Calculated properties

When Nb2MoW (No. 44) is calculated with r2SCAN meta-GGA, the conventional cell volume (8 atoms) is 133.5 Å³. We ran DFT (PBE) on wurtzite InSb and found that its conventional cell volume (Z = 2) is 146.0 Å³ and its volume per atom is 36.51 Å³. When Cd2Zn3S3Se2 (No. 160) is calculated with DFT (PBEsol), the conventional cell volume (hexagonal axes) is 678.7 Å³, the number of formula units Z is 3 and the volume per atom is 22.62 Å³. We ran r2SCAN+rVV10 on V3Ru (Cmcm) and found that its conventional cell volume (Z = 4) is 209.8 Å³ and its volume per atom is 13.11 Å³.